DFT results

r²SCAN+rVV10 predicts that C2H3InO5 [I-42d, #122] has a nearest neighbours (H–O) of 0.97 Å, a nearest neighbours (H–C) of 1.10 Å, a nearest neighbours (C–O) of 1.26 Å and a nearest neighbours (In–O) of 2.11 Å.